First-principles data

PBEsol gives the W(Mo) defect (site 2 of 2) in Mo2Ir5Pt (Amm2) (1 in 8) a substitution energy of -0.03 eV.
LDA predicts that the Sn(Co) defect in Co8PdS8 (I4/mmm) (1 in 16) (remark: doubtful: it includes the strain energy of another functional's geometry) has a substitution energy of 3.55 eV.
PBEsol gives Cl substituting for S (4-fold site) in V3S4 (P63/m) (1 in 16) a substitution energy of 0.41 eV.
HSE06 predicts that Zr substituting for Nb (site 2 of 2) in Ta2Nb3CN4 (P-6m2) (1 in 12) has a substitution energy of 0.08 eV.